DFT results

When Zr3W3C5 in Cm is calculated with r²SCAN, the conventional cell volume is 275.6 Å³ and the number of formula units Z is 2.

When HfZrTi2S8 in P3m1 is calculated with rVV10, the conventional cell volume is 255.3 Å³ and the number of formula units Z is 1.